Simulation summary

| compound | symmetry | functional | frequency of the strongest IR mode [1/cm] | IIR of the strongest band [km/mol] | sum of infrared (IR) band intensities [km/mol] | wavenumber of the highest-lying longitudinal polar phonon [1/cm] | lab value |
|---|---|---|---|---|---|---|---|
| α-copper(I) gallium oxide | - | r²SCAN | 388 | 1377 | 2116 | 755 | - |
| Tl2MnF5·H2O | Cmcm | r²SCAN+U+rVV10 and HSE06 | 3505 | 1274 | 5066 | 3527 | - |
| Na2P2S6 | P21/m | r²SCAN | 526 | 1036 | 2892 | 693 | - |
| CaBi2ZrO6 | R3 | r²SCAN | 283 | 1766 | 10725 | 649 | - |
| HfZrRh2Sb2 | R3m | r²SCAN | 207 | 762 | 1864 | 243 | - |
| monoclinic aluminium niobate | - | r²SCAN | 516 | 1417 | 6708 | 1036 | - |
| La4Si2O7Se3 | I4_1/amd | r²SCAN | 937 | 2767 | 12328 | 999 | - |
| Ba3PtS2 | Immm | r²SCAN+rVV10 and r²SCAN | 169 | 612 | 1876 | 242 | - |
| La5Y11O24 | P1 | r²SCAN | 280 | 2985 | 34781 | 595 | - |
| Ba2In2O5 | P4/mmm | r²SCAN | 547 | 1940 | 6053 | 742 | - |
| Ti8O15 | P-1 | r²SCAN+U and HSE06 | 296 | 4969 | 45632 | 842 | - |
| strontia | P6_3/mmc | r²SCAN | 231 | 776 | 1227 | 477 | SrO (cubic, Fm-3m): zone-centre LO phonon 487 cm⁻¹ |
| LaAg2InF8 | P2/m | r²SCAN | 270 | 575 | 2812 | 434 | - |
| sarcopside-type ferrous orthophosphate | - | r²SCAN+U and HSE06 | 1045 | 1796 | 8313 | 1148 | - |
| Na2Mg2FeH8 | Pbam | r²SCAN | 1417 | 2125 | 11415 | 1790 | - |
| neodymium iron borate | R32 | r²SCAN+U and HSE06 | 1199 | 6916 | 22532 | 1427 | - |